Computed values

Crystal  Symmetry  Case  Theory  Remark  Result
HfTi2CrC4  C2/m  -  PBEsol+DMFT  -  largest lasting moment of a d shell in the paramagnet 1.059 μB; largest instantaneous moment of a d shell 2.149 μB; mass enhancement of the quasiparticles 1.859
Sr4B2O8  #2  -  r²SCAN  -  elastic constant (C45) -1.1 GPa; elastic constant (C46) 1.7 GPa; elastic constant (C56) -0.4 GPa
Ga3Ir2Ru2Hf  #160  -  r2SCAN+rVV10  -  density 14.12 g/cm³; energy above competing phases 6 meV/atom; cohesive energy 6.20 eV/atom; states at Fermi level 0.22 per eV per atom
6R-lead(II) iodide  #166  holes in the valence band  HSE06 with spin–orbit coupling  -  Seebeck coefficient at 900 K (doping 1e+18 per cm³) 731 μV/K; Seebeck coefficient at 900 K (doping 1e+19 per cm³) 534 μV/K; Seebeck coefficient at 900 K (doping 1e+20 per cm³) 345 μV/K; Seebeck coefficient at 900 K (doping 1e+21 per cm³) 188 μV/K
Zn4Ni4Sr3  #217  -  r²SCAN  metallic, and in good metals electrons carry most of the heat  bulk over shear modulus 2.23; longitudinal sound speed 4.28 km/s; transverse sound speed 2.27 km/s; mean sound speed 2.54 km/s; Debye temperature 281 K; minimum lattice thermal conductivity 0.68 W/(m K)
orthorhombic TiSm2O5  -  -  r²SCAN  -  highest polar longitudinal frequency 874 cm-1
PtYGe  #62  -  r²SCAN  -  vibrational free energy (50 K) 24 meV/atom; vibrational free energy (100 K) 19 meV/atom; vibrational free energy (200 K) -4 meV/atom; vibrational free energy (298 K) -39 meV/atom; vibrational free energy (600 K) -190 meV/atom; vibrational free energy (1000 K) -449 meV/atom
tetragonal silver indium sulfide  -  -  B3LYP  -  energy of formation -0.61 eV per atom
AlRhRuSc  #47  -  r²SCAN  -  interband ε2 (3 eV) 12; interband ε2 (5 eV) 12
monoclinic double perovskite MoCaSr2O6  -  at 300 K  r²SCAN  -  lattice thermal conductivity (a) 2.2 W/(m K); lattice thermal conductivity (b) 2.2 W/(m K); lattice thermal conductivity (c) 2.5 W/(m K)
Ba6TeSe5  #12  at 300 K  r2SCAN+rVV10  -  frequency below which heat is carried in 100 nm grains (50%) 54 cm-1; frequency below which heat is carried in 100 nm grains (90%) 91 cm-1
C4H4N4O2  #56  -  r2SCAN+rVV10  -  electron density of states mass 7.7 m_e; effective density of conduction states at 300 K 5.4e+20 per cm³; distance to the next conduction band 0.00 eV; hole mass 6.7 m_e; hole density of states mass 7.2 m_e; effective density of valence states at 300 K 4.9e+20 per cm³
MoLa2O5  #83  -  r2SCAN+U  -  elastic constant (C11) 196 GPa; elastic constant (C12) 95.6 GPa; elastic constant (C13) 99.1 GPa; elastic constant (C33) 191 GPa; elastic constant (C44) 46.5 GPa; elastic constant (C66) 63.9 GPa
Au2Cu2Si  #42  -  r²SCAN  -  states at the Fermi level per eV per atom of its element (Cu 3d) 0.057; states at the Fermi level per eV per atom of its element (Au 5d) 0.046; states at the Fermi level per eV per atom of its element (Si 3p) 0.23
Sr2Nb2O7  Cmc21  (150) surface, ending in SrO2 over Nb  r²SCAN  -  surface energy 1.20 J/m²
ZrInCuSe3  #11  -  r²SCAN  -  elastic constant (C44) 22.4 GPa; elastic constant (C55) 21.2 GPa; elastic constant (C66) 24.2 GPa; elastic constant (C15) 2.9 GPa; elastic constant (C25) 2.7 GPa; elastic constant (C35) 12.1 GPa
Cr3Ca5O13  #1  -  r2SCAN+U  -  net moment 0.10 μB per atom
NiIr  P-6m2  -  r²SCAN  -  net moment 0.80 μB per atom
KH2PO3S  #8  -  r²SCAN  -  electrons per atom (filled shells, K 3p) 6.0; band centre from the valence band top (filled shells, K 3p) -11.83 eV; electrons per atom (filled shells, H 1s) 0.4; band centre from the valence band top (filled shells, H 1s) -8.44 eV; electrons per atom (filled shells, P 3p) 1.3; band centre from the valence band top (filled shells, P 3p) -5.80 eV
ZnNi12Si3  #123  -  r²SCAN  -  energy of formation -0.35 eV per atom
Co4InGe6  I-42m  -  r²SCAN  -  bulk modulus 139 GPa
orthorhombic copper monosulfide  -  (100) surface plane  r²SCAN  on (100), O next to Cu, H to S  energy of H2O's fragments side by side in r2SCAN 0.92 eV
Ba4Hf3TiO12  Amm2  -  r2SCAN with the gap of HSE06, with independent particles  -  film's extinction coefficient k at 532 nm 0.00; film's refractive index n at 532 nm 2.08
PtGa2/Si(100)  -  -  r²SCAN  -  interface energy 0.759 J/m²